crystal  symmetry  theory  result
tetragonal In2AlP3  I-4m2  PET-OMat-S (machine-learned potential)  unit cell volume (12 atoms) 292.5 Å³
L12 TaIr3  Pm-3m  PBE  unit cell volume 60.36 Å³; number of atoms in the cell 4
triclinic FeVMoO7  P-1  r²SCAN+U  unit cell volume 287.6 Å³; number of formula units Z 2
Bi3IrO7  Cmcm  r²SCAN  unit cell volume 616.9 Å³; number of formula units Z 4; volume per atom 14.02 Å³
tetragonal SrLaGaO4  I4mm  PBE  unit cell volume 192.9 Å³; number of atoms in the cell 14
triclinic Ba2Ru7O18  P-1  r²SCAN  unit cell volume 326.4 Å³; number of formula units Z 1
tetragonal Ag2AlBSe4  I-4  HSE06  unit cell volume (16 atoms) 350.6 Å³
Sn3O5Te  Pca21  r²SCAN+rVV10  unit cell volume (Z = 8) 1183 Å³